Computed values

According to r2SCAN meta-GGA, the Y-Rh-Pd compound Y3Rh7Pd2 in R-3m, #166 has an Y 4d PDOS at EF (states/eV/Y atom) of 0.26, a Rh 4d PDOS at EF (states/eV/Rh atom) of 0.89 and a Pd 4d PDOS at EF (states/eV/Pd atom) of 0.42.